r2SCAN meta-GGA gives Pd5GaP in P4/mmm a heat of formation of -0.58 eV per atom. r2SCAN+D4 gives Bi₂Te₃ in P-31c an exfoliation energy (E_exf) of 11.1 meV Å⁻².